Researchers measured Mo (Im-3m, 2 atoms per cell, polycrystal, arc melted) and found that its unit cell volume is 31 Å³.